Computed values

At the r²SCAN+rVV10 level, SbAsTe3 (Pnma) (temperature: 300 K) shows a cubic anharmonic force as a percentage of the harmonic force at classical thermal displacements of 20, a 4ph percentage of the scattering rate of heat-carrying modes of 11 and a coherences' conductivity κC as a percentage of total lattice thermal conductivity of 18.
At the r²SCAN+rVV10 level, WSn2O5 (P21/c) (temperature: 600 K) shows a cubic anharmonic force as a percentage of the harmonic force at classical thermal displacements of 21, a 4ph percentage of the scattering rate of heat-carrying modes of 19 and a coherences' conductivity κC as a percentage of total lattice thermal conductivity of 55.
At the r2SCAN meta-GGA level, V2MgO6 (C2/m) (temperature: 300 K) shows a cubic anharmonic force as a percentage of the harmonic force at classical thermal displacements of 14, a 4ph percentage of the scattering rate of heat-carrying modes of 18 and a coherences' conductivity κC as a percentage of total lattice thermal conductivity of 14.
According to r²SCAN+rVV10, TaCu3Te4 (P-43m) (temperature: 300 K) has a cubic anharmonic force as a percentage of the harmonic force at classical thermal displacements of 19, a 4ph percentage of the scattering rate of heat-carrying modes of 8 and a coherences' conductivity κC as a percentage of total lattice thermal conductivity of 1.
According to r2SCAN meta-GGA, MnMgN2 (R-3m) (temperature: 300 K) has a cubic anharmonic force as a percentage of the harmonic force at classical thermal displacements of 12, a 4ph percentage of the scattering rate of heat-carrying modes of 4 and a coherences' conductivity κC as a percentage of total lattice thermal conductivity of 1.
According to r2SCAN meta-GGA, Al3Sr3Ge2SbO14 (P321) (temperature: 300 K) has a cubic anharmonic force as a percentage of the harmonic force at classical thermal displacements of 15, a 4ph percentage of the scattering rate of heat-carrying modes of 17 and a coherences' conductivity κC as a percentage of total lattice thermal conductivity of 22.
At the r2SCAN meta-GGA level, CaB2C2 (I4/mcm) (temperature: 300 K) shows a cubic anharmonic force as a percentage of the harmonic force at classical thermal displacements of 12, a 4ph percentage of the scattering rate of heat-carrying modes of 8 and a coherences' conductivity κC as a percentage of total lattice thermal conductivity of 1.
At the r2SCAN meta-GGA level, TiZrCa2Ge2O10 (P-1) (temperature: 300 K) shows a cubic anharmonic force as a percentage of the harmonic force at classical thermal displacements of 15, a 4ph percentage of the scattering rate of heat-carrying modes of 14 and a coherences' conductivity κC as a percentage of total lattice thermal conductivity of 19.
According to r²SCAN+rVV10, Zn2TeSe (P-4m2) (at 300 K) has a cubic anharmonic force as a percentage of the harmonic force at classical thermal displacements of 21, a 4ph percentage of the scattering rate of heat-carrying modes of 17 and a coherences' conductivity κC as a percentage of total lattice thermal conductivity of 0.00.
At the r²SCAN+rVV10 level, InTeO3Cl (P21/c) (temperature: 300 K) shows a cubic anharmonic force as a percentage of the harmonic force at classical thermal displacements of 15, a 4ph percentage of the scattering rate of heat-carrying modes of 6 and a coherences' conductivity κC as a percentage of total lattice thermal conductivity of 6.
According to r²SCAN+rVV10, ZrP2S7 (Fddd) (at 600 K) has a cubic anharmonic force as a percentage of the harmonic force at classical thermal displacements of 21, a 4ph percentage of the scattering rate of heat-carrying modes of 11 and a coherences' conductivity κC as a percentage of total lattice thermal conductivity of 22.
At the r2SCAN meta-GGA level, PtP2 (Pnnm) (at 600 K) shows a cubic anharmonic force as a percentage of the harmonic force at classical thermal displacements of 15, a 4ph percentage of the scattering rate of heat-carrying modes of 6 and a coherences' conductivity κC as a percentage of total lattice thermal conductivity of 0.00.